DFT results

SrAg2GaF8 (No. 10)
functional: DFT (r2SCAN)
volume: 14.2 Å³/atom

elpasolite-type (NH4)2NaInF6(110) slab, 2 F termination above 2 H, from the bulk band edges
functional: DFT (r2SCAN)
surface ionization energy: 8.90 eV

Sr2SbCl (No. 141)
functional: r²SCAN+rVV10 shifted to the HSE06 gap
calculated onset above band gap: 0.05 eV
onset of direct absorption at 10 per μm: 2.24 eV
direct absorption at 589 nm: 7.5 per μm
efficiency of an ideal solar cell 0.5 μm thick by direct absorption: 31.1 %

C22H32N8O10PtS4 (P-1)
functional: r²SCAN+rVV10
energy above hull: 202 meV/atom
cohesive energy: 4.62 eV/atom
density: 2.00 g/cm³
formation energy with spin-orbit coupling: -0.341 eV/atom

SrRhSb (No. 62)
functional: DFT (r2SCAN)
wavelength (dip in reflectance): 480 nm
reflectance (dip in reflectance): 27 %

Ca2FeIr4Si3 (No. 115)
functional: DFT (r2SCAN)
plasma frequency: 2.17 eV
rms Fermi velocity: 3.08 ×10⁵ m/s
resistivity times mean free path: 36.2 ×10⁻¹⁶ Ω m²
lowest plasma frequency: 1.94 eV
highest plasma frequency: 2.27 eV
resistivity times mean free path along best axis: 32.1 ×10⁻¹⁶ Ω m²

Fe3Pt8 (No. 12)
functional: DFT (LDA)
density of states within about 0.4 eV of the Fermi level: 1.109 states/eV per atom
spin polarisation near the Fermi level: -14.41 %
largest spin moment on one atom: 3.026 μB

La3Ru2 (No. 167)
functional: DFT (r2SCAN)
formation energy: -0.20 eV/atom